ordered Ga0.5Al0.5N [Pmc21, No. 26], gap: HSE06, wavelength: 589, thickness: 500 by r2SCAN with independent particles and HSE06's gap, at 589 nm -> refractive index at 589 nm (for photon energies below the direct gap) 2.15, birefringence Δn at 589 nm for a photon energy below the direct gap 0.034